First-principles data

PBEsol+DMFT predicts that monoclinic Ti4Co2AgIn4 [P2/m] has a largest local d moment surviving at long times in the paramagnet of 0.199 μB, a largest instantaneous d-shell magnetic moment of 1.656 μB and a quasiparticle mass enhancement 1/Z of 1.233.
PBEsol+DMFT predicts that Al on the Mo site in D019 MoCo3 (substituted fraction x = 1/6) has a largest local d moment surviving at long times in the paramagnet of 0.257 μB and a largest instantaneous d-shell magnetic moment of 1.771 μB.
PBEsol+DMFT gives hexagonal NdRh6Ge4 [P-6m2] a largest local d moment surviving at long times in the paramagnet of 0.038 μB, a largest instantaneous d-shell magnetic moment of 1.197 μB and a quasiparticle mass enhancement 1/Z of 1.103.
PBEsol+DMFT gives cubic VGaF3 [Pm-3m] (ε_biax = -1% in the (001) plane) a largest local d moment surviving at long times in the paramagnet of 2.948 μB and a largest instantaneous d-shell magnetic moment of 2.989 μB.
PBEsol+DMFT gives monoclinic W2VS3Se3 [Cm] (ε_biax = +1.5% in the (100) plane) a largest local d moment surviving at long times in the paramagnet of 0.355 μB, a largest instantaneous d-shell magnetic moment of 1.819 μB and a quasiparticle mass enhancement 1/Z of 1.238.
PBEsol+DMFT gives tetragonal Mn2CoGa [P4/mmm] a largest local d moment surviving at long times in the paramagnet of 2.870 μB and a largest instantaneous d-shell magnetic moment of 3.199 μB.
PBEsol+DMFT predicts that WV3Se8 [Cm] has a largest local d moment surviving at long times in the paramagnet of 0.560 μB, a largest instantaneous d-shell magnetic moment of 1.878 μB and a quasiparticle mass enhancement 1/Z of 1.495.
PBEsol+DMFT predicts that Ru7Ga3 [C2/m] has a largest local d moment surviving at long times in the paramagnet of 0.456 μB, a largest instantaneous d-shell magnetic moment of 1.667 μB and a quasiparticle mass enhancement 1/Z of 1.390.
PBEsol+DMFT gives ScTaCoZn [P4mm] a largest local d moment surviving at long times in the paramagnet of 0.324 μB, a largest instantaneous d-shell magnetic moment of 1.479 μB and a quasiparticle mass enhancement 1/Z of 1.251.
PBEsol+DMFT gives YCo2P2 [I4/mmm] (-2.4% biaxial strain in the (100) plane) a largest local d moment surviving at long times in the paramagnet of 0.344 μB, a largest instantaneous d-shell magnetic moment of 1.371 μB and a quasiparticle mass enhancement 1/Z of 1.632.
PBEsol+DMFT gives the (010) monoclinic ZrCoSi surface [P2_1/m] (5.7 Å thick film) a largest local d moment surviving at long times in the paramagnet of 0.433 μB, a largest instantaneous d-shell magnetic moment of 1.472 μB and a quasiparticle mass enhancement 1/Z of 1.294.
PBEsol+DMFT gives monoclinic VZr2Se2S4 [C2/m] a largest local d moment surviving at long times in the paramagnet of 1.118 μB, a largest instantaneous d-shell magnetic moment of 1.949 μB and a quasiparticle mass enhancement 1/Z of 1.964.